DFT results

At the DFT-r2SCAN level, Zr<sub>8</sub>NbBi<sub>2</sub> (space group C2/m) shows a 4d-projected local density of states at the Fermi level per eV per zirconium atom of 0.87, a 4d-projected local density of states at the Fermi level per eV per niobium atom of 0.70, a 6s-projected local density of states at the Fermi level per eV per bismuth atom of 0.029 and a 6p-projected local density of states at the Fermi level per eV per bismuth atom of 0.18. According to DFT-r2SCAN, HfNi2As (space group P63/mmc) has a 5d-projected local density of states at the Fermi level per eV per hafnium atom of 0.66, a 3d-projected local density of states at the Fermi level per eV per nickel atom of 0.74, a 4s-projected local density of states at the Fermi level per eV per arsenic atom of 0.025 and a 4p-projected local density of states at the Fermi level per eV per arsenic atom of 0.39. At the DFT-r2SCAN level, RuPt (space group R-3m) shows a 4d-projected local density of states at the Fermi level per eV per ruthenium atom of 0.89 and a 5d-projected local density of states at the Fermi level per eV per platinum atom of 0.70. At the r2SCAN+rVV10 level, Hg<sub>2</sub>SnS (space group P2<sub>1</sub>/m) shows a 5d-projected local density of states at the Fermi level per eV per mercury atom of 0.003, a 5s-projected local density of states at the Fermi level per eV per tin atom of 0.015, a 5p-projected local density of states at the Fermi level per eV per tin atom of 0.046 and a 3p-projected local density of states at the Fermi level per eV per sulfur atom of 0.037.